DFT-r2SCAN gives LaAuGa (001) [Imm2] (outermost layer half a layer of Au, subsurface 2 Ga) a work function of 4.3 eV.
r²SCAN+rVV10 predicts that Sc5Te4 (100) [I4/m] (outermost layer Te, subsurface Sc) has a work function of 3.2 eV.
DFT-HSE06 predicts that the (11-20) surface of La2AuZnSi2 [P-6m2] (10.6 Å film) has a work function of 3.6 eV.
DFT-r2SCAN gives Zr4N (110) [Cmce] (outermost layer half a layer of N, subsurface 2 Zr) a work function of 3.4 eV.
DFT-r2SCAN gives the (100) surface of AgAuZn2 [Fm-3m] a work function of 4.2 eV.
DFT-r2SCAN gives titanium disilicide (106) [I41/amd] a work function of 4.5 eV. In experiments on TiSi2 (Fddd), the work function is 4 eV (approximate mid-value of reported values).
DFT-r2SCAN gives LiTaCoAl (110) [F-43m] (film thickness 12.5 Å) a work function of 3.5 eV.
DFT-r2SCAN predicts that the (112) surface of VFe2B4 [Immm] (ending in B over FeB) has a work function of 4.8 eV.
BEEF-vdW predicts that NbCuAl (100) [I4mm] (film thickness 7.2 Å) has a work function of 4.2 eV.
DFT-r2SCAN gives the (001) surface of Fe5Pt [Cmmm] (ending in 3 Fe over Fe2Pt) a work function of 4.7 eV.
r²SCAN+rVV10 predicts that the (10-17) surface of HgSbAs [R3m] (ending in As over Sb) has a work function of 4.7 eV.
DFT-PBEsol predicts that Mn2Co2SiGe (11-20) [P-6m2] (film thickness 6.0 Å) has a work function of 4.8 eV.
DFT-r2SCAN predicts that TaOsAs (110) [F-43m] has a work function of 4.2 eV.
DFT-r2SCAN gives Ni3Ru2Al6 (011) [Immm] (nonmagnetic calculation) a work function of 4.0 eV.
r²SCAN+rVV10 predicts that MgNi2Sb (110) [Fm-3m] (nonmagnetic calculation) has a work function of 4.2 eV.
DFT-r2SCAN predicts that CoNiSi4 (112) [I41/amd] (nonmagnetic calculation) has a work function of 5.0 eV.